DFT results

| Compound | Symmetry | experimental value | Functional | Heat of formation [eV atom⁻¹] |
|---|---|---|---|---|
| AgAu3Ga2 | C2/c | - | r2SCAN | -0.10 |
| AcIO4 | P2_1/c | - | r2SCAN | -1.83 |
| Sr4TiRuO8 | Cmmm | - | MACE-MPA-0 (machine-learned potential) | -2.71 |
| Sc2Fe2Ge2C | C2/m | - | r2SCAN | -0.53 |
| Mg4Pd2Sn5 | P2/m | - | r2SCAN | -0.29 |
| cubanite (CuFe2S3) | - | - | BLYP | -0.47 |
| LiBiP2O7 | P21 | - | r2SCAN | -2.23 |
| Cr8Al | C2/m | - | TM | 0.02 |
| high-temperature V3O5 | C2/c | V3O5 (P2/c): formation enthalpy = -1933 kJ/mol (298 K) | r²SCAN+U | -2.50 |
| Sr2MgCu | Amm2 | - | r2SCAN | 0.03 |
| YAuO2 | R-3m | - | SCAN+rVV10 | -2.54 |
| C2H18F6N8O2Si | P-1 | - | r²SCAN+rVV10 | -1.01 |
| Na2AcYTe2S2 | P2/m | - | r²SCAN+D3(BJ) | -1.82 |
| SrSeO3 | Pnma | SrSeO3 (phase not stated): formation enthalpy = -250.4 kcal/mol (298 K) | HSE06+D3 | -2.02 |
| In2GaTe2Se | P-3m1 | - | LDA | -0.32 |
| InGa5PSb5 | Pmm2 | - | r2SCAN | -0.23 |